Computed values

Formula; Symmetry; System; Theory; Remark; Result
Pd6 Sb2 Si1; No. 189; -; r2SCAN; -; "Vzz(Si) -1.17 ×10²¹ V/m²; electric field gradient asymmetry η at the silicon nucleus 0.00; Vzz(Sb) 11.9 ×10²¹ V/m²; electric field gradient asymmetry η at the antimony nucleus 0.00; absolute value of eQV_zz/h at the antimony nucleus 157 MHz; highest ν_NQR(Sb) 47.0 MHz"
Np1 O6 Sr2 V1; No. 14; -; HSE06; -; calculated Eg^dir 2.00 eV
ordered Hf0.5Zr1.5Pd; No. 99; -; r2SCAN; -; "minimum hafnium–palladium bond distance d_min 2.86 angstrom; minimum zirconium–palladium bond distance d_min 2.89 angstrom"
SrAgAu; P-6m2; -; r2SCAN; -; "G 18.3 GPa; modulus of elasticity 49.0 GPa; Poisson coefficient 0.34; theoretical density 8.39 g/cm3; K 44.9 GPa; universal anisotropy index A^U 0.65"
Ba2 Ga1 Nb1 O6; No. 225; hydrogen interstitial; HSE06; -; "(+/0) charge transition level above the VBM 4.00 eV; (+/0) charge transition level below the CBM 0.81 eV; (0/-) charge transition level above the VBM 4.50 eV; (0/-) charge transition level below the CBM 0.31 eV"
C1 Ge2 Pt1 Ta3; No. 227; -; r2SCAN; -; magnetization M 0.00 μB per atom
Ir1 Rh1 Ru1 W1; No. 47; -; AM05; -; calculated bandgap 0.00 eV
O6 Sr1 Te1 Ti1; No. 149; -; r2SCAN; -; "mean on-site interatomic force constant (IFC) for Sr 94 N/m; mean on-site interatomic force constant (IFC) for Ti 360 N/m; mean on-site interatomic force constant (IFC) for Te 746 N/m; mean on-site interatomic force constant (IFC) for O 230 N/m"
In5 La6 Sn1; No. 65; -; r2SCAN; -; density of states at the Fermi level 0.40 per eV per atom
WPt3; Pm-3m; -; AM05; -; frequency of the lowest Γ-point optical mode (negative values denote imaginary frequencies) 105.8 cm⁻¹
Sc2InGaN4; R3m; -; PET-OMat-S (machine-learned potential); -; E_form -0.90 eV per atom
NbCoSi; Pnma; -; r2SCAN; -; "Nb-4d N(EF) per eV per Nb atom 0.29; Co-3d N(EF) per eV per Co atom 0.40; Si-3p N(EF) per eV per Si atom 0.038"
Zn8Si; I4/mmm; -; r2SCAN; -; "Bader partial charge averaged over Zn sites 0.05 e; Bader partial charge averaged over Si sites -0.44 e"
Ga1 Pt1 Si1; -; (101)-oriented film, ~10 Å thick, indexed on the ordered crystal's axes, outermost Ga replaced by In; PBEsol; -; electron work function 4.50 eV
La3 Pd4 Sb4; No. 71; -; r2SCAN; -; density of states at the Fermi level 0.37 per eV per atom
V2Mo5; C2/m; -; r2SCAN; -; "spectral width of the hyperbolic regime 0.00 eV; interband ε2 averaged over 800–2500 nm 37"
Ga2 Mn1 S2 Se2; No. 1; -; r2SCAN; -; "B/G ratio 1.83; vl 4.14 km s⁻¹; transverse speed of sound 2.32 km s⁻¹; vm 2.59 km s⁻¹; Debye temperature (ΘD) 269 K; minimum lattice thermal conductivity 0.60 W/(m K)"
Nb3 Sb1 Te3; No. 176; -; r2SCAN+rVV10; -; B0 72 GPa
Sr3AlAs3; Cmce; Nd on Sr's site, site 16g at 0.18 0.19 0.87, in the growth that favours it most; r2SCAN+rVV10 with HSE06 band edges; further charges may be stable; "defect formation energy ΔHD,q (q = +1, EF = EV) -0.33 eV; defect formation energy ΔHD,q (q = -1, EF = EV) 3.03 eV"
ordered Cd0.2Zn0.8Se0.4Te0.6; No. 160; -; r2SCAN; -; calculated lowest direct band-gap energy E_dir 1.097 eV
Fe6CN; R-3; -; r2SCAN; -; "Fe-3d N(EF) per eV per Fe atom 0.73; C-2p N(EF) per eV per C atom 0.23; N-2p N(EF) per eV per N atom 0.28"
Co3 Ge1 U2; No. 194; -; r2SCAN; -; "real dielectric function ε1(633 nm) 1.2; imaginary dielectric function ε2(633 nm) 38"
Ag4 Ga1; No. 87; -; r2SCAN; -; "4d orbital population per Ag atom (occupied states) 9.8; barycentre of the filled part of the Ag 4d band referenced to the Fermi energy -4.99 eV; 4s orbital population per Ga atom (occupied states) 1.5; barycentre of the filled part of the Ga 4s band referenced to the Fermi energy -6.29 eV; 4p orbital population per Ga atom (occupied states) 2.6; barycentre of the filled part of the Ga 4p band referenced to the Fermi energy -3.28 eV"
Li2 Se2 Sn1 Sr1 Te2; No. 42; -; r2SCAN+D3(BJ)-ATM; doubtful: it includes the strain energy of another functional's geometry; E_form -1.16 eV per atom
CdLaLuSiO6; R3; -; r2SCAN; -; hole effective mass (harmonic mean over directions) 2.363 m₀
Al1 Mn1 Pd1 Ru1; No. 216; -; PET-OMat-S (machine-learned potential); not the ground state; "shear modulus (VRH average) 85.20 GPa; Hill Young's modulus EH 220.1 GPa; elastic tensor component C11 254.3 GPa; elastic tensor component C12 136.8 GPa; elastic tensor component C44 109.3 GPa; νH 0.291"
In1 Pt4 Y1; No. 65; -; r2SCAN; -; E_form -0.82 eV per atom
B2 YZn; -; -; r2SCAN; -; "root-mean-square displacement of Y along one axis at 298 K 0.098 angstrom; root-mean-square displacement of Zn along one axis at 298 K 0.119 angstrom"
LiTiF5; C2/c; Pm on Li's site; r2SCAN with HSE06 band edges; further charges may be stable; photoluminescence linewidth at 300 K for recombination of a valence-band hole with the defect in charge state +1 0.59 eV
Ag2 In1 O4 Sc1; No. 164; (10-10) surface plane, 8.4 Å thin film; HSE12s; -; surface electron affinity χ 3.97 eV
Ag6 Cd1 Ga1; No. 123; -; r2SCAN; -; near-Fermi-level density of states (DOS, window half-width ≈ 0.2 eV) 0.291 states/eV per atom
P1 S5 W1; No. 15; -; r2SCAN+SOC; -; near-Fermi-level density of states (DOS, window half-width ≈ 0.4 eV) 0.323 states/eV per atom